Calculated properties

With r2SCANh, we obtain for HgSc2O4 in Fd-3m, no. 227 an average volume per atom of 13 A^3/atom.

With GGA-PBEsol, we obtain for BaSrPtO3 in C2/m, no. 12 a frequency of the lowest Γ-point optical mode (negative values denote imaginary frequencies) of 74.74 cm⁻¹.

With HSE06+SOC, we obtain for conduction electrons in Cu2MgSiSe2S2 in C2, no. 5 a Seebeck coefficient S at T = 900 K and doping concentration 1e+18 cm⁻³ of -460 μV K⁻¹, a Seebeck coefficient S at T = 900 K and doping concentration 1e+19 cm⁻³ of -269 μV K⁻¹ and a Seebeck coefficient S at T = 900 K and doping concentration 1e+20 cm⁻³ of -136 μV K⁻¹.

Calculations on NbV2Se6 in C2/m with r2SCAN+rVV10 yield a worst-axis ρ0λ of 501 ×10⁻¹⁶ Ω m² and a current spin polarization of -51 %.

With r²SCAN, we obtain for NiZn in C2/m, no. 12 an unscreened Drude plasma energy of 5.71 eV, a minimum unscreened plasma energy over polarizations of 5.19 eV, a lowest plasmon frequency of 13.40 eV, a plasmonic figure of merit −ε′/ε″ at 633 nm of 0.33, an αs (opaque sample) of 39 % and a visible light transmittance of a 10 nm film of 32 %.

With LDA, we obtain for NiAuCu2Sn8 in I4/mmm, no. 139 (remark: doubtful: it includes the strain energy of another functional's geometry) a ΔEf of -0.1 eV per atom.

Calculations on V2NiGa in Immm with r²SCAN yield a B0 of 153 GPa.

With r2SCAN shifted to the HSE06 gap, we obtain for Na3Sr3TcO8 in R-3m, no. 166 a refractive index n (λ → ∞) of 2.17, an optical permittivity ε_opt of 4.70, an index of refraction at 589 nm of 2.94, a long-wavelength refractive-index anisotropy of 0.042, a birefringence (λ = 589 nm) of 0.018 and an E_onset (direct absorption, α = 1/μm) of 1.80 eV.

Calculations on the (0001) surface of FePtSbO6 in P-31c (ending in half a plane of Fe over 3 O, from the bulk band edges) with r2SCAN+U yield a VBM depth below vacuum of 8.2 eV.

With r²SCAN, we obtain for La2Y3Ag3 in Immm, no. 71 a ΔEf of -0.2 eV per atom.

With r²SCAN, we obtain for Ag5(AsO4)Se in P4/nmm, no. 129 a Fröhlich α (electrons) of 1.00, a conduction-band polaron binding energy of 22 meV, a polaron mass for electrons of 0.25 m_0, a Fröhlich polaron coupling constant for holes of 2.11, a h⁺ polaron binding energy of 47 meV and a polaron mass for holes of 1.2 m_0.

Calculations on holes in Ca2MgBi2 in Cmc21 with HSE06+SOC yield a peak thermoelectric power factor per relaxation time at 600 K of 7.0 ×10¹⁰ W/(m K² s) and a peak thermoelectric power factor per relaxation time at 900 K of 14 ×10¹⁰ W/(m K² s).

Calculations on an O monovacancy in Mg2Mo3O8 in P63mc, no. 186 (6c site (0.49, 0.51, 0.58), most favorable growth conditions for this defect) with r2SCAN with HSE06 band edges yield a formation energy for EF in the middle of the band gap of 2.58 eV.

Calculations on a Tm atom occupying a Zn lattice site in ordered Mg0.5Zn0.5Se in Pmc21, no. 26 (growth conditions most conducive to defect formation) with r2SCAN+rVV10 with HSE06 band edges yield a formation energy for EF in the middle of the band gap of 0.74 eV.

Calculations on BaPb2S3 in P-3m1 with GGA-PBEsol yield a ΔEf of -1.1 eV per atom.

With PET-OMat-S (machine-learned potential), we obtain for FeRuN4 in P21212, no. 18 (superlattice period 2 + 2) an average volume per atom of 8 A^3/atom.